Calculated properties

| compound | symmetry | lab value | theory | result |
|---|---|---|---|---|
| C6H8BaN6O8 | P-1 | - | r2SCAN+rVV10 | E_hull 9 meV per atom; cohesion energy 5.07 eV atom⁻¹; ρ 2.58 g cm⁻³ |
| NaHgNpCl6 | P312 | - | r2SCAN+rVV10 | E_hull 124 meV per atom; cohesion energy 3.39 eV atom⁻¹; ρ 4.44 g cm⁻³; ΔEf with SOC -1.747 eV atom⁻¹ |
| Fr3Ir2O6 | R-3 | - | DFT (r2SCAN) | E_hull 4 meV per atom; ρ 8.30 g cm⁻³; ΔEf with SOC -1.208 eV atom⁻¹ |
| C8H8Br2N2OSTe | P-1 | - | r2SCAN+rVV10 | E_hull 396 meV per atom; cohesion energy 4.41 eV atom⁻¹; ρ 2.68 g cm⁻³; ΔEf with SOC -0.006 eV atom⁻¹ |
| BiGeF5 | P1 | - | DFT (r2SCAN) | E_hull 47 meV per atom; cohesion energy 3.91 eV atom⁻¹; ρ 5.54 g cm⁻³; ΔEf with SOC -2.311 eV atom⁻¹ |
| HfZrNi2Sn2 | Pm | - | DFT (r2SCAN) | E_hull 0.0 meV per atom; cohesion energy 5.36 eV atom⁻¹; ρ 9.16 g cm⁻³; ΔEf with SOC -0.717 eV atom⁻¹ |
| K2YPuS4 | P2/m | - | r2SCAN+rVV10 | E_hull 2 meV per atom; cohesion energy 4.86 eV atom⁻¹; ρ 4.28 g cm⁻³; ΔEf with SOC -2.079 eV atom⁻¹ |
| NaLi2Sb | Fm-3m | - | DFT (r2SCAN) | E_hull 0.0 meV per atom; cohesion energy 2.39 eV atom⁻¹; ρ 3.34 g cm⁻³; ΔEf with SOC -0.698 eV atom⁻¹ |
| U(BH4)4 | Cmcm | U(BH4)4 (P43212): density = 2.69 g/cm³ | r2SCAN+rVV10 | E_hull 7 meV per atom; cohesion energy 3.45 eV atom⁻¹; ρ 2.77 g cm⁻³; ΔEf with SOC -0.184 eV atom⁻¹ |
| NaFe2(HPO4)(PO4) | P-1 | - | r2SCAN+U | E_hull 22 meV per atom; ρ 2.94 g cm⁻³ |
| calcium dioxide | Pna21 | CaO2 (I4/mmm): density = 3.23 g/cm³ | DFT (r2SCAN) | E_hull 0.0 meV per atom; cohesion energy 4.75 eV atom⁻¹; ρ 3.22 g cm⁻³ |
| RbNpNbO6 | Imma | - | r2SCAN+U | E_hull 34 meV per atom; ρ 5.53 g cm⁻³ |
| RbAgFe2Br8 | P-3 | - | r2SCAN+U+rVV10 | E_hull 9 meV per atom; ρ 4.23 g cm⁻³ |
| Zn2FeTeO6 | P1 | - | r2SCAN+U | E_hull 61 meV per atom; ρ 6.24 g cm⁻³; ΔEf with SOC -1.492 eV atom⁻¹ |
| LiAgAt2 | P3m1 | - | r2SCAN+rVV10 | E_hull 40 meV per atom; ρ 6.09 g cm⁻³; ΔEf with SOC -0.501 eV atom⁻¹ |
| AuIrS2 | R-3m | - | DFT (r2SCAN) | E_hull 0.0 meV per atom; cohesion energy 4.55 eV atom⁻¹; ρ 9.79 g cm⁻³; ΔEf with SOC -0.431 eV atom⁻¹ |
| InCr5S8 | P1 | - | DFT (r2SCAN) | E_hull 0.0 meV per atom; cohesion energy 4.09 eV atom⁻¹; ρ 4.07 g cm⁻³ |
| K2CoS2 | Ibam | - | r2SCAN+rVV10 | E_hull 0.0 meV per atom; cohesion energy 3.65 eV atom⁻¹; ρ 2.67 g cm⁻³ |
| α-sodium cobalt(II) phosphate | - | - | r2SCAN+U | E_hull 0.0 meV per atom; ρ 3.90 g cm⁻³ |
| CaCN2 | Pnma | CaCN2 (R-3m): density = 2.29 g/cm³ (given as specific gravity) | DFT (r2SCAN) | E_hull 9 meV per atom; cohesion energy 5.83 eV atom⁻¹; ρ 2.37 g cm⁻³ |
| CeVF6 | C2/m | - | r2SCAN+U | E_hull 74 meV per atom; ρ 3.49 g cm⁻³ |
| La2Ti4O11 | C2/c | - | DFT (r2SCAN) | E_hull 0.0 meV per atom; cohesion energy 6.94 eV atom⁻¹; ρ 4.98 g cm⁻³ |
| CuMg14ZnO16 | Pmmm | - | DFT (r2SCAN) | E_hull 20 meV per atom; cohesion energy 5.07 eV atom⁻¹; ρ 4.03 g cm⁻³ |
| Gd2O2BrCl | P4mm | - | r2SCAN+rVV10 | E_hull 9 meV per atom; cohesion energy 6.18 eV atom⁻¹; ρ 6.94 g cm⁻³ |